[PBEsol] Pb2CdSnTe4 (Cmmm): volume of the conventional unit cell = 501.0 Å³, number of formula units Z = 2
[r2SCAN] HfOsGe (P-62m): volume of the conventional unit cell (Z = 3) = 146.6 Å³
[MACE-MPA-0+D3(BJ) (machine-learned potential)] HgHfF6 (R-3) (remark: doubtful: it relaxed to a cell whose proportions differ from the given one's by over 8%): unit cell volume (hexagonal axes, Z = 3) = 402.4 Å³
[PBEsol] Ti3RuNiCu (P4mm): unit cell volume = 82.48 Å³, number of formula units Z = 1, volume per atom = 13.75 Å³
[PBEsol] HgScOSe (C2/m): volume of the unit cell = 295.9 Å³, number of formula units Z = 4
[LDA] Ti2Te (P63/mmc): cell volume V = 113.7 Å³, number of atoms in the cell = 6, volume per atom = 18.95 Å³
[PBEsol] CaAuH3 (R3m): volume of the conventional unit cell (hexagonal axes, 15 atoms) = 179.4 Å³
[HSE06] Cd3Zn17O20 (Pmm2): unit cell volume (40 atoms) = 500.4 Å³
[BEEF-vdW] Mo3W5 (I-4m2): unit cell volume = 257.4 Å³, number of formula units Z = 2
[GFN1-xTB (tight binding)] Al3P2As (I-4m2): unit cell volume = 257.6 Å³, number of atoms in the cell = 12
[HSE06] Heusler ZrPd2In: unit cell volume = 284.5 Å³, number of atoms in the cell = 16, volume per atom = 17.78 Å³
[PBE] WMoCuAl5 (P4/mmm): cell volume = 118.2 Å³, number of formula units Z = 1
[SevenNet-0 (machine-learned potential)] KRuO4 (I41/a): unit cell volume (24 atoms) = 435.5 Å³
[PET-OMat-S (machine-learned potential)] pyrite-type MgSe2 (Pa-3): cell volume V (Z = 4) = 277.0 Å³
[r2SCAN] La2Ti2O7 (P21): conventional cell volume = 560.1 Å³, number of atoms in the cell = 44
[r²SCAN+rVV10] Pb2MnReO6 (R3m): unit cell volume (hexagonal axes, Z = 3) = 390.9 Å³
[SevenNet-0 (machine-learned potential)] BaPbZr2O6 (Amm2): conventional cell volume = 306.8 Å³, number of formula units Z = 2
[r²SCAN+rVV10] Cs3Li2NpBr9 (P-3m1): conventional cell volume = 498.6 Å³, number of formula units Z = 1, volume per atom = 33.24 Å³
[PET-MAD-S 1.6 (machine-learned potential)] BaZrO3 (I4/mcm): unit cell volume (20 atoms) = 296.8 Å³
[r2SCAN] Hf2NbMn3 (P4/mmm): unit cell volume (6 atoms) = 93.34 Å³, volume per atom = 15.56 Å³
[r²SCAN+rVV10] RaAl2Se4 (I422): cell volume (Z = 2) = 417.1 Å³
[PET-MAD-S 1.6 (machine-learned potential)] YB6 (Pm-3m): cell volume (Z = 1) = 67.35 Å³, volume per atom = 9.621 Å³
[r2SCAN] Ba2AgPO6 (I4/m): volume of the unit cell (20 atoms) = 260.3 Å³
[r2SCAN] Nb3C2S (P63/mmc): conventional cell volume (Z = 2) = 152.5 Å³, volume per atom = 12.71 Å³